Computed values

r2SCAN+U gives CaYMo2O8 (I-4) an elastic constant (C11) of 207 GPa, an elastic constant (C12) of 107 GPa, an elastic constant (C13) of 57.7 GPa, an elastic constant (C33) of 159 GPa, an elastic constant (C44) of 35.5 GPa and an elastic constant (C66) of 32.0 GPa. r2SCAN meta-GGA predicts that Ag3PS4 (silver orthothiophosphate) (Pmn21, #31) has an elastic constant (C11) of 65.2 GPa, an elastic constant (C12) of 46.5 GPa, an elastic constant (C13) of 25.1 GPa, an elastic constant (C22) of 80.4 GPa, an elastic constant (C23) of 49.0 GPa and an elastic constant (C33) of 44.3 GPa. r2SCAN meta-GGA predicts that ScNi2In (Fm-3m, #225) has an elastic constant (C11) of 183 GPa, an elastic constant (C12) of 108 GPa and an elastic constant (C44) of 80.6 GPa. r2SCAN meta-GGA gives Al2(Se2O5)(SeO3)2 (Pc, #7) an elastic constant (C46) of 2.1 GPa. r2SCAN meta-GGA predicts that SrRhZn2 (Cmcm) has an elastic constant (C11) of 109 GPa, an elastic constant (C12) of 26.7 GPa, an elastic constant (C13) of 54.0 GPa, an elastic constant (C22) of 78.7 GPa, an elastic constant (C23) of 29.2 GPa and an elastic constant (C33) of 75.8 GPa. r2SCAN meta-GGA gives Sm2EuBeO5 (P21/c, #14) an elastic constant (C44) of 66.4 GPa, an elastic constant (C55) of 84.0 GPa, an elastic constant (C66) of 95.0 GPa, an elastic constant (C15) of 1.2 GPa, an elastic constant (C25) of 5.3 GPa and an elastic constant (C35) of 5.9 GPa. r2SCAN meta-GGA gives TaCrPt6 (P4/mmm) an elastic constant (C11) of 351 GPa, an elastic constant (C12) of 204 GPa, an elastic constant (C13) of 201 GPa, an elastic constant (C33) of 349 GPa, an elastic constant (C44) of 131 GPa and an elastic constant (C66) of 139 GPa. r2SCAN meta-GGA predicts that Y2Co2Ge2C (C2/m, #12) has an elastic constant (C44) of 100 GPa, an elastic constant (C55) of 60.0 GPa, an elastic constant (C66) of 65.7 GPa, an elastic constant (C15) of 4.3 GPa, an elastic constant (C25) of 10.2 GPa and an elastic constant (C35) of -23.6 GPa. r2SCAN meta-GGA predicts that Sr2MgSnO5 (Cmc21, #36) has an elastic constant (C11) of 216 GPa, an elastic constant (C12) of 42.1 GPa, an elastic constant (C13) of 27.2 GPa, an elastic constant (C22) of 176 GPa, an elastic constant (C23) of 61.5 GPa and an elastic constant (C33) of 67.1 GPa. r2SCAN meta-GGA predicts that Ni9Zn2Sb (P4/mmm) has an elastic constant (C11) of 256 GPa, an elastic constant (C12) of 158 GPa, an elastic constant (C13) of 160 GPa, an elastic constant (C33) of 244 GPa, an elastic constant (C44) of 120 GPa and an elastic constant (C66) of 114 GPa. r2SCAN meta-GGA predicts that CuInMo2O8 (C2/c, #15) has an elastic constant (C46) of -10.3 GPa. r2SCAN meta-GGA gives La2PdAl6Si4 (R-3m) an elastic constant (C11) of 157 GPa, an elastic constant (C12) of 48.9 GPa, an elastic constant (C13) of 51.2 GPa, an elastic constant (C33) of 152 GPa, an elastic constant (C44) of 42.2 GPa and an elastic constant (C14) of 12.6 GPa. r2SCAN meta-GGA gives LaY3Al8 (P3m1, #156) an elastic constant (C11) of 165 GPa, an elastic constant (C12) of 37.8 GPa, an elastic constant (C13) of 45.5 GPa, an elastic constant (C33) of 131 GPa, an elastic constant (C44) of 64.3 GPa and an elastic constant (C14) of 0.1 GPa. r2SCAN meta-GGA predicts that FeGa2Se3S (P1) has an elastic constant (C11) of 60.3 GPa, an elastic constant (C12) of 30.7 GPa, an elastic constant (C13) of 35.9 GPa, an elastic constant (C22) of 65.0 GPa, an elastic constant (C23) of 33.8 GPa and an elastic constant (C33) of 63.1 GPa. r2SCAN meta-GGA predicts that Y3SbO7 (Cmcm, #63) has an elastic constant (C11) of 264 GPa, an elastic constant (C12) of 99.2 GPa, an elastic constant (C13) of 111 GPa, an elastic constant (C22) of 305 GPa, an elastic constant (C23) of 116 GPa and an elastic constant (C33) of 315 GPa. r2SCAN meta-GGA gives YSbO4 (P-1, #2) an elastic constant (C11) of 317 GPa, an elastic constant (C12) of 97.5 GPa, an elastic constant (C13) of 111 GPa, an elastic constant (C22) of 311 GPa, an elastic constant (C23) of 85.5 GPa and an elastic constant (C33) of 257 GPa. r2SCAN meta-GGA gives Nb2Zn3Ga (R-3m, #166) an elastic constant (C11) of 305 GPa, an elastic constant (C12) of 92.4 GPa, an elastic constant (C13) of 90.0 GPa, an elastic constant (C33) of 273 GPa, an elastic constant (C44) of 109 GPa and an elastic constant (C14) of -3.3 GPa. r2SCAN+rVV10 gives C34H42Cl2N2 (P-1, #2) an elastic constant (C45) of 0.4 GPa, an elastic constant (C46) of 1.1 GPa and an elastic constant (C56) of 0.1 GPa. r2SCAN+rVV10 gives Cd3Zn2TeSe4 (Imm2, #44) an elastic constant (C11) of 81.7 GPa, an elastic constant (C12) of 31.2 GPa, an elastic constant (C13) of 44.4 GPa, an elastic constant (C22) of 92.9 GPa, an elastic constant (C23) of 50.3 GPa and an elastic constant (C33) of 67.3 GPa. r2SCAN meta-GGA predicts that Mn24Co5 (P1, #1) has an elastic constant (C11) of 140 GPa, an elastic constant (C12) of 47.7 GPa, an elastic constant (C13) of 55.2 GPa, an elastic constant (C22) of 157 GPa, an elastic constant (C23) of 43.2 GPa and an elastic constant (C33) of 162 GPa. r2SCAN+rVV10 predicts that Ba2Ag2SbP (P-6m2, #187) has an elastic constant (C11) of 111 GPa, an elastic constant (C12) of 40.9 GPa, an elastic constant (C13) of 27.3 GPa, an elastic constant (C33) of 66.9 GPa and an elastic constant (C44) of 29.8 GPa. r2SCAN meta-GGA gives ZrCoPtZn (F-43m, #216) an elastic constant (C11) of 209 GPa, an elastic constant (C12) of 143 GPa and an elastic constant (C44) of 78.0 GPa. r2SCAN+rVV10 gives CdInBr3 (Pnma, #62) an elastic constant (C11) of 25.0 GPa, an elastic constant (C12) of 17.9 GPa, an elastic constant (C13) of 15.2 GPa, an elastic constant (C22) of 40.3 GPa, an elastic constant (C23) of 16.4 GPa and an elastic constant (C33) of 34.7 GPa. r2SCAN+rVV10 gives La4AsTe2S (P2/m, #10) an elastic constant (C44) of 55.9 GPa, an elastic constant (C55) of 55.7 GPa, an elastic constant (C66) of 39.5 GPa, an elastic constant (C15) of -24.7 GPa, an elastic constant (C25) of 24.6 GPa and an elastic constant (C35) of -0.1 GPa.